According to r2SCAN with HSE06 band edges, a V_O center in orthorhombic aluminium tetraoxycarbide [Cmc2_1] (4a site at (0, 0.2, 0.84)) has an ε(2+/+) − Ev of 1.94 eV, an Ec − ε(2+/+) of 3.25 eV, an ε(+/0) − Ev of 2.27 eV, an Ec − ε(+/0) of 2.92 eV, an ε(0/-) − Ev of 5.10 eV and an Ec − ε(0/-) of 0.09 eV.
According to DFT (r2SCAN), cubic YCuZnAl [F-43m] has a 450 nm reflectance of 53 %, a 550 nm reflectance of 61 %, a 633 nm reflectance of 56 % and a 650 nm reflectance of 53 %.
At the DFT-LDA level, a nanosheet of nickel(IV) oxide (180°-twisted bilayer, O-on-O stacking) shows an adhesion energy between the two layers of 0.078 J/m^2.
At the DFT (r2SCAN) level, Pd3S2 [C2/c] shows an unscreened Drude plasma frequency ħω_p of 2.42 eV, a minimum Drude plasma frequency over polarization directions of 1.98 eV, a lowest plasmon energy ħω_pl of 19.52 eV, a quasi-static Q_LSPR (−ε1/ε2) at 633 nm of 0.26, a solar absorptance αs (opaque) of 45 % and a visible transmittance T_vis at a film thickness of 10 nm of 35 %.
According to r2SCAN+rVV10, C12H12O6P2Pb [C2/c] has a shear modulus μ of 9.1 GPa, an E of 23.6 GPa, a lateral contraction ratio ν of 0.30, a ρ of 2.51 g/cm3, a bulk modulus under hydrostatic loading of 18.5 GPa and a universal elastic anisotropy index of 1.6.
At the HSE06 with spin–orbit coupling level, free holes in monoclinic BiNb3O9 [P2_1/m] shows a thermoelectric power at 300 K and a carrier density of 1e+18 cm⁻³ of 647 μV K⁻¹, a thermoelectric power at 300 K and a carrier density of 1e+19 cm⁻³ of 449 μV K⁻¹, a thermoelectric power at 300 K and a carrier density of 1e+20 cm⁻³ of 254 μV K⁻¹ and a thermoelectric power at 300 K and a carrier density of 1e+21 cm⁻³ of 85 μV K⁻¹.
At the HISS level, orthorhombic Y3GeTe2 (100) [Immm] (film 8.4 angstroms in thickness) shows a work function of 3.27 eV.
At the r2SCAN+U level, MnPaGe2O8 [I-4m2] shows an EFG tensor eigenvalue Vzz for Mn of -5.86 ×10²¹ V/m², an asymmetry parameter η of the Mn EFG tensor of 0.00, a magnitude of CQ(Mn) of 46.7 MHz and a max. NQR freq. (Mn) of 14.0 MHz.
At the MACE-MPA-0 (machine-learned potential) level, rhombohedral Cd4ZnS4Se [R3m] shows a ΔHf of -0.66 eV per atom.
According to DFT (r2SCAN), orthorhombic TiMnPt2 [Pmmm] has an average Bader charge of Ti of 1.46 e, an average Bader charge of Mn of 0.84 e and an average Bader charge of Pt of -1.15 e.
At the PET-OMat-S (machine-learned potential) level, trigonal Sn3SeTe2 [P-3m1] (fixed Pb3SeTe2 cell) shows a lowest ω_opt(Γ) (< 0 if imaginary) of -64.14 cm⁻¹.
According to DFT (r2SCAN), hexagonal U2ScB6C3 [P6/mmm] has a DOS at the Fermi level of 0.42 per eV per atom.